Computed values

Crystal, Space group, Theory, Result
Ca4AsSeSCl, "I-4m2, tetragonal", PET-MAD-S 1.6 (machine-learned potential), unit cell volume 404.7 Å³; number of formula units Z 2
Ge2C3, Imma, rVV10, unit cell volume (20 atoms) 259.3 Å³
IrTbGe, "Pnma, orthorhombic", PBE, unit cell volume 229.0 Å³; number of formula units Z 4
tetragonal LaVO4, I41/amd, r²SCAN, unit cell volume 364.6 Å³; number of atoms in the cell 24
Sn2AuRh, "P-3m1, trigonal", r2SCAN+rVV10, unit cell volume 81.72 Å³; number of atoms in the cell 4
GaNiRuMn, "F-43m, cubic", LDA, unit cell volume 193.4 Å³; number of atoms in the cell 16
C14 Os2Y, "P6_3/mmc, hexagonal", BLYP, unit cell volume (12 atoms) 226.3 Å³; volume per atom 18.86 Å³
A15 AlMo3, -, PBEsol, unit cell volume (Z = 2) 119.2 Å³
AuK2Br3Cl, "Amm2, orthorhombic", HSE06, unit cell volume 479.0 Å³; number of formula units Z 2; volume per atom 34.22 Å³
Co12PrErP7, "P-6, hexagonal", PBE, unit cell volume (Z = 1) 255.4 Å³
AgBaF3, Pm-3m, r²SCAN, unit cell volume (5 atoms) 92.37 Å³
NiSb, "Fm-3m, cubic", LDA, unit cell volume 136.9 Å³; number of atoms in the cell 8